Simulation summary

With the RPA on formation and cohesion (on r²SCAN's orbitals), we obtain for La3RhSe2 (space group P-3m1) a formation energy in the random phase approximation of -1.59 eV atom⁻¹.

With r2SCAN, we obtain for B0.37Al0.29Ca0.23Na0.11O1.275 glass (remark: a learned potential made the glass) a static dielectric constant of 7.167.

With HSE06, we obtain for the monoclinic double perovskite CaMoO6Sr2(10-1) surface (terminated by O over O and O, from the bulk band edges) a surface electron affinity of 3.27 eV.

With r²SCAN with spin–orbit coupling, we obtain for Ag7NbS6 (space group P1) a valence-band spin-splitting energy of 54 meV and a conduction-band spin splitting of 0.00 meV.